Formula  Space group  Method  Remark  Result
ZnWF6  R-3, #148  MACE-MPA-0 (machine-learned potential)  -  conventional cell volume (hexagonal axes, Z = 3) 354.9 Å³
VWO5  Cc, #9  DFT (PBE)  -  cell volume (28 atoms) 318.7 Å³; volume per atom 11.38 Å³
V2Pd3  Cmcm, #63  MEAM (force field)  -  volume of the unit cell (Z = 4) 288.2 Å³
GaB6  C2/m, #12  r2SCAN meta-GGA  -  cell volume 995.7 Å³; number of atoms in the cell 112; volume per atom 8.890 Å³
In3GaPAs3  Cm, #8  PET-OMat-S (machine-learned potential)  -  conventional cell volume 437.3 Å³; number of formula units Z 2; volume per atom 27.33 Å³
In4Sb3As  P-43m, #215  DFT (PBEsol)  -  unit cell volume 264.3 Å³; number of formula units Z 1; volume per atom 33.03 Å³
SrLaAuIn  F-43m, #216  r2SCAN meta-GGA  -  unit cell volume (16 atoms) 473.4 Å³
NaNbS2  P63/mmc  r2SCAN meta-GGA  -  volume of the unit cell 142.4 Å³; number of atoms in the cell 8; volume per atom 17.80 Å³
Ba3La2Bi3  P-4m2, #115  DFT (PBE)  -  conventional cell volume 332.5 Å³; number of formula units Z 1
Fe  Fm-3m, #225  DFT (PBEsol)  doubtful  unit cell volume 39.39 Å³; number of atoms in the cell 4; volume per atom 9.847 Å³
HfPdAgSn  F-43m, #216  DFT-LDA  -  volume of the conventional unit cell (Z = 4) 281.1 Å³; volume per atom 17.57 Å³
CsSiF5  C2, #5  r2SCAN+rVV10  -  cell volume V (Z = 4) 522.2 Å³